Computed values

Q: What does r2SCAN give for a (100) slab of Lu2W3O12 in Pm?
A: The specific surface energy is 0.39 J/m2.